Simulation summary

## LaAuO2 (No. 58)
HSE06 results
remark: doubtful
hole eff. mass (directional harmonic avg.): 0.991 m0

## Rb2CaSe2O8 (No. 166), -2.25% biaxial strain parallel to (0001)
r2SCAN results
remark: doubtful
hole eff. mass (directional harmonic avg.): 3.284 m0